DFT results

Compound & Symmetry & Theory & Stiffness matrix element C44 [GPa] & Stiffness matrix element C55 [GPa] & Stiffness matrix element C66 [GPa] & Stiffness matrix element C15 [GPa] & Stiffness matrix element C25 [GPa] & Stiffness matrix element C35 [GPa] \\
\hline
Nb5V2Mo4 intermetallic & C2/m, no. 12 & r2SCAN & 42.5 & 47.9 & 31.2 & -26.0 & -3.7 & 12.2 \\